Computed values

r2SCAN run on triclinic InRhTiO5 (P1) finished: conventional cell volume (Z = 2) = 187.5 Å³
r2SCAN+D3(BJ)-ATM run on rhombohedral Ga7P2Bi2Sb3 (R3m) finished: conventional cell volume (hexagonal axes, 42 atoms) = 1125 Å³
HSE06 run on triclinic Mg2Hg4Se3S3 (P1) finished: conventional cell volume (12 atoms) = 318.0 Å³
r2SCANh run on cubic Zn2W3O8 (P213) finished: conventional cell volume (52 atoms) = 604.8 Å³
SevenNet-0 (machine-learned potential) run on trigonal Al2Cu (P-3m1) finished: conventional cell volume = 43.87 Å³, number of atoms in the cell = 3
r2SCAN+rVV10 run on orthorhombic Pb2SnSTe2 (Imm2) finished: conventional cell volume = 368.9 Å³, number of atoms in the cell = 12
PBEsol run on rhombohedral BaSrPdSi (R3m) finished: conventional cell volume (hexagonal axes, Z = 3) = 408.5 Å³, volume per atom = 34.04 Å³
r2SCAN+rVV10 run on tetragonal BiF5 (I4/m) finished: conventional cell volume (12 atoms) = 168.8 Å³, volume per atom = 14.07 Å³
PBEsol run on tetragonal TaRhNiZn (I-4m2) finished: conventional cell volume = 108.0 Å³, number of formula units Z = 2, volume per atom = 13.50 Å³
r2SCAN run on orthorhombic CoCr2SeS3 (Imm2) finished: conventional cell volume (Z = 4) = 506.2 Å³
PBEsol run on orthorhombic TaWSi4 (Cmmm) finished: conventional cell volume = 166.5 Å³, number of formula units Z = 2
HSE06 run on tetragonal P3Cl14Br (I4/m) finished: conventional cell volume (Z = 2) = 1026 Å³